Computed values

| Compound | Symmetry | System | Functional | Remark | Result |
|---|---|---|---|---|---|
| CaCrP2O7 | P-1 | at a temperature of 600 K | r²SCAN+U | - | phonon thermal conductivity (κ_ph) 1.6 W/(m·K); k_L (no isotope scattering) 1.6 W/(m·K); phonon thermal conductivity κ_ph in grains of size 100 nm 1.5 W/(m·K); phonon thermal diffusivity D_ph 0.52 mm²/s; constant-volume volumetric heat capacity ρc_v 3.01 MJ/(m³ K); anharmonic linewidth/frequency (heat-capacity-weighted, %) 7.1 |
| MgNiFe4O8 | C2/m | at a temperature of 600 K | r²SCAN+U | - | κ_L along a 11 W/(m·K); lattice thermal conductivity along the b axis 11 W/(m·K); κ_ph ∥ c 10 W/(m·K) |
| Ca4AsNTe | Cmcm | at a temperature of 300 K | r²SCAN+rVV10 | - | κ_L along a 2.1 W/(m·K); lattice thermal conductivity along the b axis 1.0 W/(m·K); κ_ph ∥ c 2.2 W/(m·K) |
| V3B2 | P4/mbm | at a temperature of 600 K | r²SCAN | metallic, and in good metals electrons carry most of the heat; by r2SCAN, their part is 75 W/(m K) at 300 K; the lattice part leaves out scattering by electrons, so may be too high | phonon thermal conductivity (κ_ph) 51 W/(m·K); k_L (no isotope scattering) 51 W/(m·K); phonon thermal conductivity κ_ph in grains of size 100 nm 26 W/(m·K); phonon thermal diffusivity D_ph 13 mm²/s; constant-volume volumetric heat capacity ρc_v 3.86 MJ/(m³ K); anharmonic linewidth/frequency (heat-capacity-weighted, %) 0.71 |
| CuMgP2O7 | P-1 | at a temperature of 600 K | r²SCAN | - | phonon thermal conductivity (κ_ph) 2.6 W/(m·K); k_L (no isotope scattering) 2.6 W/(m·K); phonon thermal conductivity κ_ph in grains of size 100 nm 2.3 W/(m·K); phonon thermal diffusivity D_ph 0.79 mm²/s; constant-volume volumetric heat capacity ρc_v 3.32 MJ/(m³ K); anharmonic linewidth/frequency (heat-capacity-weighted, %) 4.3 |
| Ca3In2P4 | Pnnm | at a temperature of 600 K | r²SCAN | - | phonon thermal conductivity (κ_ph) 0.93 W/(m·K); k_L (no isotope scattering) 0.93 W/(m·K); phonon thermal conductivity κ_ph in grains of size 100 nm 0.79 W/(m·K); phonon thermal diffusivity D_ph 0.55 mm²/s; constant-volume volumetric heat capacity ρc_v 1.69 MJ/(m³ K); anharmonic linewidth/frequency (heat-capacity-weighted, %) 7.2 |
| Na3Ca2BiO6 | Fddd | at a temperature of 600 K | r²SCAN | - | κ_L along a 2.0 W/(m·K); lattice thermal conductivity along the b axis 2.0 W/(m·K); κ_ph ∥ c 2.0 W/(m·K) |
| Na2TiOS2 | P21/c | at a temperature of 300 K | r²SCAN | - | phonon thermal conductivity (κ_ph) 2.2 W/(m·K); k_L (no isotope scattering) 2.2 W/(m·K); phonon thermal conductivity κ_ph in grains of size 100 nm 1.7 W/(m·K); phonon thermal diffusivity D_ph 1.2 mm²/s; constant-volume volumetric heat capacity ρc_v 1.76 MJ/(m³ K); anharmonic linewidth/frequency (heat-capacity-weighted, %) 3.2 |